Computed values

## MnPd2PtO6 (space group Cmmm)
r2SCAN results
mean nearest-neighbour (NN) distance of palladium for a coordination number of 4: 2.027 Å